Computed values

At the DFT-PBEsol level, La2Ni3Ge (P-6m2) shows a unit cell volume of 116.4 Å³, a number of formula units Z of 1 and a volume per atom of 19.41 Å³. At the DFT (LDA) level, Pd3In (Pmma) shows a cell volume of 243.0 Å³, a number of atoms in the cell of 16 and a volume per atom of 15.19 Å³. At the PBEsol+D3(BJ) level, CsCP (R3m) shows a cell volume V (hexagonal axes) of 329.8 Å³ and a number of formula units Z of 3. At the PET-OMat-S (machine-learned potential) level, Ru3Ir2Co5 (P3m1) shows a unit cell volume (10 atoms) of 127.3 Å³. According to DFT-PBEsol, BaSr2CaSe4 (P2/m) has a unit cell volume (8 atoms) of 240.5 Å³. At the r2SCAN+rVV10 level, rocksalt InSb shows a conventional cell volume (Z = 4) of 221.8 Å³. According to DFT (r2SCAN), Li10Pd2Au3 (P6/mmm) has a cell volume of 216.6 Å³ and a number of atoms in the cell of 15. At the MACE-MPA-0 (machine-learned potential) level, Li2CoNiO4 (C2/m) shows a unit cell volume (Z = 2) of 140.0 Å³. According to vdW-DF3-opt1, BeZn3Te4 (I-42m) has a conventional cell volume (16 atoms) of 419.9 Å³. According to PET-OMat-S (machine-learned potential), Y4As3N (Pm-3m) has a cell volume of 180.0 Å³, a number of atoms in the cell of 8 and a volume per atom of 22.50 Å³. According to r2SCAN+rVV10, Li17Mg5Pd7Ge7Te4 (R3m) has a conventional cell volume (hexagonal axes, 120 atoms) of 2012 Å³. According to DFT (r2SCAN), Y2Pd2Cu3 (C2/m) has a cell volume V of 245.8 Å³ and a number of formula units Z of 2. At the DFT (r2SCAN) level, V2GaC (R3m) shows a volume of the conventional unit cell (hexagonal axes, Z = 3) of 141.0 Å³. At the DFT (LDA) level, Ni2AuAl (P4/mmm) shows a volume of the conventional unit cell (4 atoms) of 49.13 Å³. At the MS2 level, ferroelectric LiNbO3 (R3c) shows a volume of the unit cell (hexagonal axes, Z = 6) of 321.2 Å³. At the r2SCAN+rVV10 level, ScIn2AlO6 (P-6m2) shows a cell volume V (10 atoms) of 117.8 Å³. According to DFT-PBE, Cs5SrCaP3 (I-4m2) has a volume of the conventional unit cell of 784.5 Å³ and a number of formula units Z of 2. According to HISS, Hg2ZnTe3 (P-3m1) has a unit cell volume (Z = 1) of 158.0 Å³. According to DFT (r2SCAN), NiPt3Si4 (P21/m) has a volume of the unit cell (Z = 2) of 229.1 Å³. According to DFT (LDA), ordered GaSb0.25As0.75 (P-43m) has a unit cell volume (8 atoms) of 189.0 Å³ and a volume per atom of 23.62 Å³. According to SevenNet-0 (machine-learned potential), CoNiCd2 (P4/mmm) (remark: doubtful: it relaxed to a cell whose proportions differ from the given one's by over 8%) has a cell volume of 60.81 Å³, a number of atoms in the cell of 4 and a volume per atom of 15.20 Å³. At the hybrid DFT (HSE06) level, Cs2GeBr5I (I4mm) shows a cell volume (18 atoms) of 693.3 Å³. According to DFT (r2SCAN), ScHf4TaGe4 (P4/m) has a unit-cell volume of 184.3 Å³ and a number of atoms in the cell of 10. At the DFT (r2SCAN) level, MgGaF5 (Immm) shows a unit-cell volume of 171.8 Å³ and a number of formula units Z of 2.